Within rVV10, ZrHfSSe3 (P1) is found to have a unit-cell volume of 151.3 Å³ and a number of formula units Z of 1.

Ga2ZnSiAs4 (I-42m) was studied in r2SCAN, where its unit-cell volume equals 353.6 Å³ and its number of formula units Z equals 2.

Within PBEsol, PbGeCSi (P3m1) is found to have a unit-cell volume of 78.58 Å³, a number of formula units Z of 1 and a volume per atom of 19.64 Å³.

Within SevenNet-0+D3(BJ) (machine-learned potential), YSi2NbO8 (I-4) is found to have a unit-cell volume (Z = 2) of 242.1 Å³ and a volume per atom of 10.09 Å³.

Within CAM-B3LYP, Na2NiO3 (C2/m) is found to have a unit-cell volume of 236.6 Å³ and a number of formula units Z of 4.

the zirconium vanadium sulfide ZrV2S5 (C2) was studied in r2SCAN+rVV10, where its unit-cell volume equals 615.4 Å³ and its number of atoms in the cell equals 32.

Within PET-OMat-S (machine-learned potential), the copper lead phosphide CuPbP2 (I-42d) is found to have a unit-cell volume (16 atoms) of 365.5 Å³.

Al2NiGeO6 (R3) was studied in r2SCAN, where its unit-cell volume (hexagonal axes) equals 269.4 Å³, its number of atoms in the cell equals 30 and its volume per atom equals 8.980 Å³.